Simulation summary

r2SCAN+rVV10 with HSE06 band edges predicts that molybdenum sulfide selenide/MoSSe bilayer (remark: this method failed a lab check: barrier for holes) has a hole barrier from the lower sheet into the upper of 0.677 eV.

r2SCAN+rVV10 with HSE06 band edges predicts that WSTe/ZrSSe bilayer (remark: unreliable, as it has next to no gap; this method failed a lab check: barrier for holes) has a hole barrier from the lower sheet into the upper of -1.11 eV.

r2SCAN+rVV10 with HSE06 band edges gives PbFI/WSi2N4 bilayer (remark: this method failed a lab check: barrier for holes) a hole barrier from the lower sheet into the upper of 1.265 eV.